With r2SCAN+rVV10, we obtain for CsKGeSe2S (C2/m) an electrons per atom (filled shells, Cs 5p) of 6.0, a band centre from the valence band top (filled shells, Cs 5p) of -7.67 eV, an electrons per atom (filled shells, K 3p) of 6.0, a band centre from the valence band top (filled shells, K 3p) of -13.08 eV, an electrons per atom (filled shells, Ge 4s) of 1.2 and a band centre from the valence band top (filled shells, Ge 4s) of -9.32 eV.
With r2SCAN+U, we obtain for NiGa2CrO6 (C2/c) (at 300 K) a lattice thermal conductivity of 18 W/(m K), an isotopically pure lattice thermal conductivity of 18 W/(m K), a lattice thermal conductivity in 100 nm grains of 8.5 W/(m K), a lattice thermal diffusivity of 6.2 mm²/s, an isochoric heat capacity of 2.93 MJ/(m³ K) and a heat capacity weighted anharmonic linewidth percent of frequency of 0.91.
With PET-OMat-S (machine-learned potential), we obtain for trigonal HfZr2SSe5 (P3m1) (remark: doubtful: it includes the strain energy of another functional's geometry) a formation energy of -1.38 eV/atom.
With r2SCAN meta-GGA, we obtain for monoclinic AgBiF5 (C2/c) a calculated band gap of 0.67 eV.
With r2SCAN with spin–orbit coupling, we obtain for holes in AlAsO4 (P3121) (remark: The holes are so heavy that they may hop rather than move in bands, which the calculation assumes) a highest power factor over relaxation time (300 K) of 11 ×10¹⁰ W/(m K² s), a highest power factor over relaxation time (600 K) of 13 ×10¹⁰ W/(m K² s) and a highest power factor over relaxation time (900 K) of 14 ×10¹⁰ W/(m K² s).
With GW (G0W0@r2SCAN), we obtain for monoclinic C5H5BO4 (P21/c) ((001) biaxial strain, ε = +2.4%) a calculated smallest direct gap of 5.450 eV.
With r2SCAN meta-GGA, we obtain for monoclinic KYGeS4 (P21) a powder d of 4.08 pm/V, a largest d with pump and harmonic polarised alike of 9.66 pm/V and a Miller ratio of 0.092 pm/V.
With r2SCAN+rVV10, we obtain for trigonal CsK3Na2As2 (P3m1) an energy above hull of 12 meV/atom, a cohesive energy of 1.99 eV/atom and a density of 2.74 g/cm³.
With r2SCAN meta-GGA, we obtain for MoPd9Ag2 (P4/mmm) a resistivity times mean free path along worst axis of 13.8 ×10⁻¹⁶ Ω m².
With r2SCAN+D4, we obtain for tetragonal Cs4RbCuO2Se (P4/mmm) (remark: doubtful: it includes the strain energy of another functional's geometry) a formation energy of -1.19 eV/atom.
With r2SCAN+rVV10 with HSE06 band edges, we obtain for ZnGeN2 (100) [Pna21]/HfO2 (111) [Fm-3m], coincidence cell 2 a valence offset (film less substrate) of 1.60 eV and a conduction offset (film less substrate) of -0.565 eV.
With r2SCAN meta-GGA, we obtain for a neutral Sb-on-Sc antisite (Sb_{Sc}) (3-fold site) in hexagonal Sc3C2Sb (P63/mmc) (36 atoms/cell) a mean outward shift of the defect site's first shell of neighbours of 0.039 Å and a largest shift of a host atom of 0.279 Å.